Simulation summary

r2SCAN predicts that U2AsON in P3m1 has a magnetisation of 0.52 T and a spin polarisation at Fermi level of 100 %.
r2SCAN+U+rVV10 predicts that RbCaVBr6 in P312 has a magnetisation of 0.074 T.
r2SCAN+rVV10 gives RbMnPaS3 in Cmcm a magnetisation of 0.23 T and a spin polarisation at Fermi level of -100 %.
r2SCAN+U predicts that Cs2CrF6 in Fm-3m has a magnetisation of 0.13 T.
r2SCAN predicts that Sc2HfIn in P2_1/m has a magnetisation of 0.14 T and a spin polarisation at Fermi level of 19 %.
r2SCAN+U gives K2BaPuF8 in I-4m2 a magnetisation of 0.22 T.
r2SCAN gives Ca5MgZn in P4/mmm a magnetisation of 0.045 T and a spin polarisation at Fermi level of -33 %.
r2SCAN predicts that NpIr2 in Fd-3m has a magnetisation of 0.77 T and a spin polarisation at Fermi level of 47 %.
r2SCAN gives RhPd14Sb in Amm2 a magnetisation of 0.21 T and a spin polarisation at Fermi level of -52 %.
r2SCAN+rVV10 predicts that TlMn2Se4 in P2/m has a magnetisation of 0.46 T and a spin polarisation at Fermi level of 100 %.
r2SCAN gives Ti5B2As in I4/mcm a magnetisation of 0.29 T and a spin polarisation at Fermi level of -51 %.
r2SCAN predicts that CoNi2Zn in Pmmm has a magnetisation of 0.73 T and a spin polarisation at Fermi level of -63 %.